C$_5$H$_{12}$O$_4$ (I$\bar{4}$) was studied in r2SCAN+rVV10, where its 16 component of the elastic stiffness tensor in Voigt notation equals -2.3 GPa.
Within r²SCAN, Na$_3$OsO$_4$(OH)$_2$ (P2$_1$/m) is found to have a 44 component of the elastic stiffness tensor in Voigt notation of 15.7 GPa, a 55 component of the elastic stiffness tensor in Voigt notation of 26.0 GPa, a 66 component of the elastic stiffness tensor in Voigt notation of 18.1 GPa, a 15 component of the elastic stiffness tensor in Voigt notation of 5.0 GPa, a 25 component of the elastic stiffness tensor in Voigt notation of 12.3 GPa and a 35 component of the elastic stiffness tensor in Voigt notation of 4.6 GPa.